{"compound": "Co3Ir", "space_group": "P-6m2", "method": "SOGGA11", "total spin moment per formula unit [μB]": 5.16}